Calculated properties

HSE06 run on rhombohedral Bi2Se3 finished: theoretical VBM–CBM gap = 0.82 eV [experimental value: band gap = 0.3 eV (rhombohedral, single crystal)]
HSE06 run on Cs2CoPt2Se4 (Fmmm) finished: theoretical VBM–CBM gap = 1.88 eV
r2SCAN+rVV10 run on D0a Cu3Al(100) on top of hexagonal BeO(10-10) finished: minimum atom–atom distance between film and substrate = 1.91 Å, dipole potential step across the interface = 1.12 eV
r2SCAN run on Cd6SeTe5 (R3), Al at the Cd position (site 4 of 4), on 1 of 12 sublattice sites finished: unit cell dimension a = 7.974 Å, cell parameter along the c axis = 22.39 Å, average of the 4 shortest interatomic distances from the doping site = 2.666 Å, relative change in mean atomic volume = 0.037 %
r2SCAN run on SrCa2PdPt8 (R-3m) finished: electron occupation of the 4d subshell per palladium atom = 9.3, occupied Pd 4d band center relative to the Fermi level = -3.11 eV, electron occupation of the 5d subshell per platinum atom = 9.1, occupied Pt 5d band center relative to the Fermi level = -3.19 eV
r2SCAN run on BaPbSe2 (C2/c) finished: V/N = 34.2 Å³/atom
r2SCAN run on NaCdP (F-43m) finished: harmonic mean of the directional hole effective masses = 0.141 m0
r2SCAN run on Y2Ni7Sn3 (Cmce) finished: nearest-neighbour Ni–Ni distance = 2.35 Å, minimum nickel–tin bond distance d_min = 2.52 Å, minimum yttrium–nickel bond distance d_min = 2.89 Å
r2SCAN run on CaCu4Ga8 (I4/mmm) finished: plasma energy ħω_p = 5.45 eV, rms band velocity at the Fermi level = 8.38 ×10⁵ m/s, interconnect figure of merit ρλ = 14.8 ×10⁻¹⁶ Ω m², smallest intraband plasma frequency = 5.37 eV, maximum plasma frequency = 5.62 eV, resistivity scaling figure of merit ρλ for the best axis = 13.8 ×10⁻¹⁶ Ω m²
r2SCAN run on MgPd6Au5 (Cmmm) finished: bare conduction-electron plasma energy Ep = 5.30 eV, lowest principal unscreened plasma frequency = 5.23 eV, plasmonic figure of merit −ε′/ε″ at 633 nm = 0.53, percentage of solar radiation absorbed by an opaque slab = 36 %, daylight transmission at 10 nm thickness = 28 %, spectral width of the hyperbolic regime = 0.00 eV
r2SCAN+U run on LiFe3Pt2O9 (0001) surface (P63/mcm) finished: γ_surf = 1.18 J/m^2
r2SCAN+rVV10 run on Cs2NaLiTe2 (Ibam) finished: electron effective mass mn* (density of states) = 0.76 m0, 300 K effective density of conduction-band states NC = 1.6e+19 cm^-3, CB1–CB2 separation = 0.05 eV, hole effective mass mh* = 1.4 m0, hole DOS mass mdh = 2.2 m0, Nv at room temperature = 8e+19 cm^-3
r2SCAN run on Mg2In12Sn5 (C2/m) finished: ΔEf = 0.04 eV per atom
r2SCAN run on Ta3PbC (Cmcm) finished: electronic density of states near the Fermi level (within about 0.2 eV) = 0.525 states/eV per atom, shear modulus (VRH average) = 60.37 GPa, VRH-averaged elastic modulus E = 158.6 GPa, Voigt-Reuss-Hill Poisson ratio ν_VRH = 0.314, vL (polycrystal) = 3.869 km s⁻¹, S-wave velocity of the polycrystalline material = 2.015 km s⁻¹
r2SCAN run on V6IrAu (Pm-3) (remark: metallic, and in good metals electrons carry most of the heat) finished: Pugh's ratio B/G = 1.86, longitudinal sound velocity vL = 5.71 km s⁻¹, transverse sound velocity = 3.20 km s⁻¹, mean sound speed = 3.56 km s⁻¹, TD = 441 K, minimum lattice thermal conductivity κ_min = 1.2 W/mK
HSE06 + SOC run on Ba3WO6 (Fm-3m), holes finished: maximum S²σ/τ at room temperature = 47 ×10¹⁰ W/(m K² s), maximum S²σ/τ at 600 K = 64 ×10¹⁰ W/(m K² s), maximum S²σ/τ at 900 K = 69 ×10¹⁰ W/(m K² s)
HSE06 run on LiSrBrCl2 (P21/m) finished: theoretical VBM–CBM gap = 6.38 eV
r2SCAN run on BaGd2O4 (Fd-3m), at 600 K finished: phononic part of the thermal conductivity = 4.1 W/mK, lattice thermal conductivity κl in the absence of isotopic disorder = 4.1 W/mK, κ_lat (grain size 100 nm) = 2.7 W/mK, lattice heat diffusivity = 1.9 mm²/s, CV = 2.17 MJ/(m³ K), anharmonic linewidth/frequency (heat-capacity-weighted, %) = 5.9
SevenNet-l3i5+D3(BJ) (machine-learned potential) run on BaSrCa2Ge2 (Pmn21) finished: V/N = 31.1 Å³/atom
r2SCAN+D3 run on NaV2O5 (Pmmn) finished: spin magnetic moment of V = 0.35 μ_B
PBEsol run on MnFePtNi (P4mm) (remark: not the ground state) finished: unit cell dimension a = 3.046 Å, cell parameter along the c axis = 5.502 Å, ρ_calc = 11.86 g cm⁻³, average nearest-neighbour interatomic distance = 2.520 Å, shortest Ni–X distance (X in the first shell) = 2.476 Å, maximum first-shell bond length around nickel = 3.046 Å
r2SCAN run on AuGaO2 (R-3m), at a temperature of 300 K finished: phonon frequency at 50% of cumulative κ_lat (grain size 100 nm) = 102 cm⁻¹, phonon frequency at 90% of cumulative κ_lat (grain size 100 nm) = 276 cm⁻¹
r2SCAN run on Ta3S5 (P1) finished: density of electronic states at εF = 0.057 per eV per atom
r2SCAN+rVV10 run on Sr4BiSbO (I4mm) finished: Bi-site Vzz = -5.95 ×10²¹ V/m², Bi-site field-gradient asymmetry parameter = 0.00, Bi NQCC (absolute value) = 60.7 MHz, highest ν_NQR(Bi) = 10.1 MHz, Sb-site Vzz = -2.92 ×10²¹ V/m², Sb-site field-gradient asymmetry parameter = 0.00